Computed values

According to LAK, monticellite (CaMgSiO4) (Pnma) has a unit cell volume (28 atoms) of 341.6 Å³. According to PBEsol, AuFeMnPd (I-4m2, tetragonal) has a volume of the conventional unit cell (8 atoms) of 112.5 Å³ and a volume per atom of 14.06 Å³.